Simulation summary

| Crystal | Symmetry | Method | Unit cell volume [Å³] | Number of atoms in the cell |
|---|---|---|---|---|
| Ni3Sn-type lanthanum trialuminide | P6_3/mmc | DFT-r2SCAN | 179.4 | 8 |